DFT results

Mn2 Pd9 Zn1 (space group No. 123)
functional: r²SCAN
maximum integrated spin magnetization within an atomic sphere: 4.17 μ_B

Mg1 O4 Ti2 (space group No. 1)
functional: r2SCAN+U
maximum integrated spin magnetization within an atomic sphere: 0.68 μ_B

Gd1 Np1 O1 P1 (space group No. 26)
functional: r²SCAN
maximum integrated spin magnetization within an atomic sphere: 6.89 μ_B
energy of the most stable non-altermagnetic spin configuration with respect to the most stable altermagnetic one: -40 meV per magnetic atom

Gd1 Pt2 Si2 (space group No. 129)
functional: r²SCAN
maximum integrated spin magnetization within an atomic sphere: 7.09 μ_B

Fe1 Ni8 S8 (space group No. 225)
functional: r²SCAN
maximum integrated spin magnetization within an atomic sphere: 3.01 μ_B

Co2 Hf2 Ir1 (space group No. 127)
functional: r²SCAN
maximum integrated spin magnetization within an atomic sphere: 0.93 μ_B
mean spin splitting ⟨ΔE<sub>s</sub>⟩ of the filled bands (topmost 1 eV): 0.057 eV
mean spin-splitting energy over the first 1 eV of the unoccupied bands: 0.066 eV
largest transport spin polarization: 10 %
energy of the most stable non-altermagnetic spin configuration with respect to the most stable altermagnetic one: 2.0 meV per magnetic atom

Sc7 Sn1 (space group No. 225)
functional: r²SCAN
maximum integrated spin magnetization within an atomic sphere: 0.49 μ_B

Co1 Ga2 Ir2 Mg1 Ti2 (space group No. 115)
functional: r²SCAN
maximum integrated spin magnetization within an atomic sphere: 1.63 μ_B